Simulation summary

r2SCAN+rVV10 predicts that a Bi$_{4}$Si$_{3}$O$_{12}$(110)/cubic ZrO$_{2}$(110) stack has a work of separation of 1.56 J/m2, a minimum distance across the interface d$_{min}$ of 2.05 Å and an interfacial dipole of 1.31 eV.

r2SCAN+rVV10 predicts that a PtSi(101)/LuPd(111) stack has a work of separation of 3.02 J/m2, a minimum distance across the interface d$_{min}$ of 2.56 Å and a work function difference (PtSi minus LuPd) of 2.28 eV.

r2SCAN+rVV10 predicts that an Ag$_{3}$Sn(001)/PtSi(100) stack has a work of separation of 1.96 J/m2, a minimum distance across the interface d$_{min}$ of 2.38 Å and a work function difference (Ag$_{3}$Sn minus PtSi) of -0.700 eV.

r2SCAN+rVV10 gives Fm-3m LiBr(100) on Fm-3m LaN(100) a work of separation of 0.716 J/m2, a minimum distance across the interface d$_{min}$ of 2.47 Å and an interfacial dipole of 2.02 eV.